DFT results

Calculations on HfMoN2 (P-6m2) with r2SCAN+SOC yield a unit cell volume of 50.33 Å³, a number of formula units Z of 1 and a volume per atom of 12.58 Å³.
With r2SCAN+rVV10, we obtain for AgBi3 (Pnma) a cell volume (16 atoms) of 455.0 Å³ and a volume per atom of 28.44 Å³.
With DFT (LDA), we obtain for K2Cd2OSe2 (C2/m) a conventional cell volume (14 atoms) of 330.4 Å³ and a volume per atom of 23.60 Å³.
With r2SCAN+rVV10, we obtain for La29As24Te4Se3 (C2/m) a unit cell volume (Z = 2) of 3720 Å³ and a volume per atom of 31.00 Å³.
With SevenNet-0 (machine-learned potential), we obtain for PtMn7 (P-6m2) a unit cell volume of 93.15 Å³ and a number of atoms in the cell of 8.
With r2SCAN+rVV10, we obtain for ZnBe3Se4 (P-4m2) a cell volume V of 146.7 Å³ and a number of atoms in the cell of 8.
With PET-OMat-S (machine-learned potential), we obtain for IrWO5 (Amm2) a unit cell volume (Z = 2) of 190.7 Å³.
With DFT-PBEsol, we obtain for InAl3P3As (Cm) a unit cell volume of 355.8 Å³ and a number of formula units Z of 2.
With DFT-r2SCAN, we obtain for Hf2TaAlB8 (P6/mmm) a unit cell volume (12 atoms) of 112.2 Å³.
Calculations on PmNi3Ge2 (P6/mmm) with DFT-r2SCAN yield a cell volume of 91.02 Å³ and a number of formula units Z of 1.
With DFT-PBE, we obtain for PdAuCu2Sn2 (I4mm) a unit cell volume of 215.2 Å³ and a number of atoms in the cell of 12.
With DFT-PBE, we obtain for Na4CaCS (P-6m2) a conventional cell volume (7 atoms) of 156.9 Å³ and a volume per atom of 22.42 Å³.